Calculated properties

Cu2ZnSiSe3.583S0.417 (Pmn2_1), statistically disordered mixed crystal
functional: hybrid DFT (HSE06)
calculated band gap with spin-orbit coupling: 1.75 eV
calculated gap bowing: 0.16 eV

K3Sr16Sm5SbAsS22 (Cm)
functional: hybrid DFT (HSE06)
remark: 4f levels left out
calculated band gap with spin-orbit coupling: 1.87 eV

Co3Ir7 (C2/m)
functional: DFT (r2SCAN)
calculated band gap with spin-orbit coupling: 0.00 eV

AcMgSnH (P4/nmm)
functional: DFT (r2SCAN)
calculated band gap with spin-orbit coupling: 0.00 eV

Co2PtS4 (Fd-3m)
functional: DFT (r2SCAN)
calculated band gap with spin-orbit coupling: 0.00 eV

Ti4Ru3Ir (Pmmm)
functional: DFT (r2SCAN)
calculated band gap with spin-orbit coupling: 0.00 eV

vulcanite copper monotelluride
functional: hybrid DFT (HSE06)
calculated band gap with spin-orbit coupling: 0.00 eV

Ag4TeSe (C2/c)
functional: hybrid DFT (HSE06)
calculated band gap with spin-orbit coupling: 0.07 eV

Th3NH5 (C2/c)
functional: DFT (r2SCAN)
calculated band gap with spin-orbit coupling: 0.00 eV

HfZrAu2 (P4mm)
functional: DFT (r2SCAN)
calculated band gap with spin-orbit coupling: 0.00 eV

Ti12NbSn3 (Pmmm)
functional: DFT (r2SCAN)
calculated band gap with spin-orbit coupling: 0.00 eV

CuAl0.375Ga0.625Te2 (I-42d), statistically disordered mixed crystal
functional: hybrid DFT (HSE06)
calculated band gap with spin-orbit coupling: 1.45 eV
calculated gap bowing: 0.41 eV

Rb2PaU3O12 (R-3m)
functional: DFT (r2SCAN)
calculated band gap with spin-orbit coupling: 0.00 eV

U2PtC2 (I4/mmm)
functional: DFT (r2SCAN)
calculated band gap with spin-orbit coupling: 0.00 eV
measured: band gap 0 eV (tetragonal, a metal, no gap)

Pt2SnTe3 (P-3m1)
functional: hybrid DFT (HSE06)
calculated band gap with spin-orbit coupling: 0.00 eV

ScAl2B28 (P1)
functional: hybrid DFT (HSE06)
calculated band gap with spin-orbit coupling: 0.65 eV

Hf3Ni12Zn (P4/mmm)
functional: DFT (r2SCAN)
calculated band gap with spin-orbit coupling: 0.00 eV

La3Rh8Sn (R3m)
functional: DFT (r2SCAN)
calculated band gap with spin-orbit coupling: 0.00 eV

Tl4CrSe4 (C2/m)
functional: r2SCAN+rVV10
calculated band gap with spin-orbit coupling: 0.00 eV

Ti3Co2Au3 (P-62m)
functional: DFT (r2SCAN)
calculated band gap with spin-orbit coupling: 0.00 eV

Ba2GaBiAs (P21/m)
functional: hybrid DFT (HSE06)
calculated band gap with spin-orbit coupling: 0.00 eV

Sr7Sn23Sb2O32 (P1)
functional: hybrid DFT (HSE06)
calculated band gap with spin-orbit coupling: 1.20 eV
density: 5.61 g/cm³
energy above competing phases: 120 meV/atom

Cu2CdSiS4 (Pc)
functional: hybrid DFT (HSE06)
calculated band gap with spin-orbit coupling: 2.50 eV
measured: Cu2CdSiS4 (wurtz-stannite, Pmn21): band gap 2.45 eV (300 K, indirect)

Tl2PaNpSe4 (P2/m)
functional: r2SCAN+rVV10
calculated band gap with spin-orbit coupling: 0.00 eV